First-principles data

We ran r2SCAN+rVV10 on P$_2$Se in P2$_1$/m (evaluated at temperature T = 600 K) and found that its lattice thermal conductivity (a) is 2.3 W/(m K), its lattice thermal conductivity (b) is 10 W/(m K) and its lattice thermal conductivity (c) is 0.90 W/(m K).